First-principles data

| formula | symmetry | functional | remark | result |
|---|---|---|---|---|
| MgHgSe2 | P-4m2 | r2SCAN+rVV10 | no self-trapped carrier was found | self-trapped hole (STH) binding energy 0.00 eV |
| La2Ru3CoZn4 | P-4m2 | r2SCAN | doubtful | degree of spin polarisation around EF -26.05 % |